Calculated properties

Within DFT (r2SCAN), cubic NbFeAs in F-43m is found to have a formation energy per atom of -0.45 eV atom⁻¹.